{"compound": "Zr2FeCo", "space_group": "P4/mmm, tetragonal", "method": "r2SCAN", "formation energy per atom [eV per atom]": -0.2}
{"compound": "NiPd2Sb6", "space_group": "P-31m, trigonal", "method": "r2SCAN", "Ni 3d electron count per atom (filled states)": 8.9, "occupied Ni 3d band center relative to the Fermi level [eV]": -2.20, "Pd 4d electron count per atom (filled states)": 9.2, "occupied Pd 4d band center relative to the Fermi level [eV]": -3.88, "Sb 5s electron count per atom (filled states)": 1.7, "occupied Sb 5s band center relative to the Fermi level [eV]": -9.33}
{"compound": "MoPt2Ag", "space_group": "P4/mmm, tetragonal", "method": "r2SCAN", "avg. Bader vol. (Mo) [Å^3]": 12.4, "avg. Bader vol. (Pt) [Å^3]": 17.5, "avg. Bader vol. (Ag) [Å^3]": 15.2}
{"compound": "RbTlHgCl6", "space_group": "P312, trigonal", "method": "r2SCAN+rVV10", "electric field gradient Vzz at Rb [×10²¹ V/m²]": -1.58, "EFG asymmetry parameter η at the Rb site": 0.00, "size of the Rb NMR quadrupolar coupling CQ [MHz]": 5.11, "highest Rb NQR frequency [MHz]": 2.56, "electric field gradient Vzz at Tl [×10²¹ V/m²]": -1.11, "EFG asymmetry parameter η at the Tl site": 0.00}
{"compound": "Ag4ZnIn", "space_group": "P4/mmm, tetragonal", "method": "r2SCAN", "atomic volume [Å3/atom]": 18}
{"compound": "Mn2FeGa", "space_group": "P4/mmm, tetragonal", "method": "PBEsol", "unit-cell parameter a [Å]": 3.816, "lattice constant c [Å]": 3.181, "crystallographic density Dx [g/cm3]": 8.437, "mean nearest-neighbor separation [Å]": 2.484, "avg. distance from Ga to its 12 NNs [Å]": 2.556}
{"compound": "glassy Ge0.36Te0.31Se0.17Sb0.16", "method": "r2SCAN+rVV10", "remark": "a learned potential made the glass", "cv (harmonic, 100 K) [kJ/(kg K)]": 0.194, "cv (harmonic, 150 K) [kJ/(kg K)]": 0.222, "cv (harmonic, 200 K) [kJ/(kg K)]": 0.234, "cv (harmonic, 250 K) [kJ/(kg K)]": 0.241, "cv (harmonic, 300 K) [kJ/(kg K)]": 0.244, "cv (harmonic, 400 K) [kJ/(kg K)]": 0.248}
{"compound": "TaTe4", "space_group": "P4/mcc, tetragonal", "system": "p-type carriers", "method": "r2SCAN + spin-orbit coupling", "remark": "The undoped crystal's own electrons and holes change the coefficient by 10 μV/K or more up to 10²¹ per cm³ at 300 K, up to 10²¹ at 600 K and up to 10²¹ at 900 K, and the second set's often at heavier doping and lower temperature too. Those values, of which some even have their sign reversed, hang on the overlap, and on giving electrons and holes the same relaxation time. r2SCAN can close a real gap. HSE06 gives these bands no gap", "thermoelectric power (TEP) at 600 K with doping of 1e+18 per cubic centimetre [μV/K]": -11, "thermoelectric power (TEP) at 600 K with doping of 1e+19 per cubic centimetre [μV/K]": -11, "thermoelectric power (TEP) at 600 K with doping of 1e+20 per cubic centimetre [μV/K]": -11, "thermoelectric power (TEP) at 600 K with doping of 1e+21 per cubic centimetre [μV/K]": -13}
{"compound": "HfV6Ga6", "space_group": "Immm, orthorhombic", "method": "r2SCAN", "Hf 5d electron count per atom (filled states)": 3.1, "occupied Hf 5d band center relative to the Fermi level [eV]": -2.05, "V 3d electron count per atom (filled states)": 3.9, "occupied V 3d band center relative to the Fermi level [eV]": -1.47, "Ga 4s electron count per atom (filled states)": 1.2, "occupied Ga 4s band center relative to the Fermi level [eV]": -6.40}
{"compound": "glassy Si0.62Zr0.23B0.15Ox", "method": "r2SCAN+rVV10", "remark": "a learned potential made the glass; the cells have voids", "mean Born charge of B [e]": 2.35, "mean Born charge of O [e]": -1.81, "mean Born charge of Si [e]": 3.39, "mean Born charge of Zr [e]": 4.44}
{"compound": "AcGeIrO6", "space_group": "P-31c, trigonal", "method": "r2SCAN", "electron band mass [m_0]": 38.00}
{"compound": "VW2Mo3", "space_group": "Cmmm, orthorhombic", "method": "r2SCAN", "remark": "metallic, and in good metals electrons carry most of the heat", "bulk/shear modulus ratio": 2.17, "longitudinal sound velocity vL [km s⁻¹]": 5.91, "transverse wave speed cT [km s⁻¹]": 3.16, "average sound velocity [km s⁻¹]": 3.53, "Debye temperature [K]": 423, "minimum lattice thermal conductivity [W/m·K]": 1.1}